{"formula": "Te6O11Cl2", "sg": "Cmcm", "case": "oxygen vacancy (V(O))", "xc": "the study of a defect in DD-RSH-CAM (with r2SCAN+rVV10's lattice and size correction)", "depth of the deepest CTL from the closest band edge (DD-RSH-CAM functional) [eV]": 2.22, "DD-RSH-CAM depth of the anion-vacancy donor level below the CBM [eV]": 2.75}
{"formula": "platinum gold phosphide Pt4AuP", "sg": "C2/c", "xc": "r2SCAN meta-GGA", "plasma energy ħω_p [eV]": 3.72, "rms Fermi velocity ⟨v_F²⟩^(1/2) [×10⁵ m/s]": 4.44, "product of resistivity and mean free path [×10⁻¹⁶ Ω m²]": 17.0, "minimum unscreened plasma frequency [eV]": 3.03, "plasma frequency along the direction where it is highest [eV]": 4.28, "ρλ product along the best axis [×10⁻¹⁶ Ω m²]": 12.8}
{"formula": "AlPSe3S(021) surface", "sg": "P1", "case": "terminated by SeS over AlP, from the bulk band edges", "xc": "r2SCAN+rVV10", "surface electron affinity [eV]": 5.10}
{"formula": "Pb2OClF", "sg": "Cmme", "xc": "r2SCAN meta-GGA", "vibrational Helmholtz free energy at 50 K [meV/atom]": 30, "vibrational Helmholtz free energy at 100 K [meV/atom]": 24, "vibrational Helmholtz free energy at 200 K [meV/atom]": 0.0, "vibrational Helmholtz free energy at 298 K [meV/atom]": -34, "vibrational Helmholtz free energy at 600 K [meV/atom]": -181, "vibrational Helmholtz free energy at 1000 K [meV/atom]": -436}
{"formula": "alpha-quartz GeO2", "sg": "P3121", "case": "Al on Ge's site next to F on O's site", "xc": "HSE06 hybrid DFT", "remark": "Al_Ge–F_O(-2) is lower with its parts further apart", "metastable (-1/-2) defect level above the top of the valence band [eV]": 5.22, "metastable (-1/-2) defect level below the bottom of the conduction band [eV]": 0.24}
{"formula": "intermetallic Mg3Co2Cu", "sg": "Cmmm", "xc": "r2SCAN meta-GGA", "lowest zone-centre optic mode frequency (negative when imaginary) [cm⁻¹]": 82.41}
{"formula": "lithium nickel antimonide LiNi2Sb", "sg": "Fm-3m", "xc": "r2SCAN meta-GGA", "density of states within about 0.2 eV of the Fermi energy [states/eV per atom]": 0.538, "Fermi-surface average of vF [10⁵ m/s]": 5.817}
{"formula": "Cu2NiO3", "sg": "Pmmn", "xc": "r2SCAN+U", "shear modulus of elasticity [GPa]": 61.0, "modulus of elasticity in tension [GPa]": 158, "ν": 0.29, "volumetric mass density [g/cm^3]": 6.59, "bulk modulus B [GPa]": 116, "Ranganathan–Ostoja-Starzewski anisotropy index": 0.95}
{"formula": "barium zirconium oxide Ba4Zr3O10", "sg": "I4/mmm", "case": "conduction electrons", "xc": "r2SCAN+SOC", "peak thermoelectric power factor per relaxation time at 600 K for a thermopower magnitude of 100 μV/K or more [×10¹⁰ W/(m K² s)]": 14}
{"formula": "Sn-In-Zr-Zn-O glass (cation ratio Sn:In:Zr:Zn = 36:35:17:12)", "xc": "r2SCAN+rVV10", "remark": "a learned potential made the glass", "mean Born effective charge of indium [e]": 3.35, "mean Born effective charge of oxygen [e]": -2.20, "mean Born effective charge of tin [e]": 4.06, "mean Born effective charge of zinc [e]": 2.25, "mean Born effective charge of zirconium [e]": 4.94}
{"formula": "radium ytterbium fluoride RaYbF5", "sg": "C2/c", "xc": "r2SCAN meta-GGA", "energy separation between the spin-up and spin-down valence-band maxima [eV]": 0.99}
{"formula": "LiAgSe", "sg": "Fddd", "xc": "r2SCAN meta-GGA", "m*h,a [m0]": 0.24, "effective mass of holes in the b direction [m0]": 2.6, "effective mass of holes in the c direction [m0]": 4.4}
{"formula": "chalcopyrite CuBS2", "case": "substitutional beryllium impurity at the boron site (Be(B))", "xc": "r2SCAN with HSE06 band edges", "(0/-1) defect level above the top of the valence band [eV]": 0.13, "(0/-1) defect level below the bottom of the conduction band [eV]": 2.64}
{"formula": "Dy3InN", "sg": "Pm-3m", "xc": "r2SCAN meta-GGA", "orbital-resolved DOS at EF for Dy 5d (eV⁻¹ per Dy atom)": 0.57, "orbital-resolved DOS at EF for In 5s (eV⁻¹ per In atom)": 0.001, "orbital-resolved DOS at EF for In 5p (eV⁻¹ per In atom)": 0.011, "orbital-resolved DOS at EF for N 2p (eV⁻¹ per N atom)": 0.033}
{"formula": "C14H15Br2NO", "sg": "P-1", "xc": "r2SCAN+rVV10", "electron effective mass [m0]": 4.60}
{"formula": "barium titanium tin oxide Ba3TiSn2O9", "sg": "P-3m1", "case": "substitutional gallium impurity at the tin site (Ga(Sn)), 1 in 4", "xc": "DFT (PBEsol)", "calculated largest energy gap near the Fermi level [eV]": 2.813, "calculated E_gap (HOMO-LUMO) [eV]": 0.000}